DFT results

vdW-DF-cx gives Ta₅Ge₃ (space group I4/mcm) an a of 6.607 angstrom and a c lattice constant of 11.973 angstrom. Experiment gives Ta5Ge3 (I4/mcm) a = 6.6, c = 12.01 Å (α, tetragonal).

AM05 gives rock salt BaTe an a of 6.986 angstrom. As measured, BaTe (Fm-3m) has a = 7 Å (cF8).

HSEsol gives Lu2O3 (space group Ia-3) an a of 10.305 angstrom. When it is measured, a = 10.391 Å.

DFT (r2SCAN) predicts that Ag₆CaGe₂ (space group P4/mmm) (under biaxial strain of +1% in the (001) plane) has an a of 4.395 angstrom, a c lattice constant of 8.966 angstrom, a density ρ of 7.981 g/cm^3, a mean nearest-neighbour distance of 2.710 angstrom, a shortest center-to-vertex distance in the Ag coordination polyhedron of 2.621 angstrom and a distance from Ag to its farthest first-shell neighbor of 3.275 angstrom.